ruthenium monoboride (RuB) (P6_3/mmc)
functional: DFT-r2SCAN
standard entropy at 298.15 K: 34.90 J/(mol K)

2H-AuAlO2 (P6_3/mmc)
functional: PET-OMAD-S (machine-learned potential)
standard entropy at 298.15 K: 75.88 J/(mol K)

KInS2 (R3m)
functional: DFT-r2SCAN
standard entropy at 298.15 K: 132.52 J/(mol K)

Ag3Ga (P-6m2)
functional: DFT-r2SCAN
standard entropy at 298.15 K: 175.56 J/(mol K)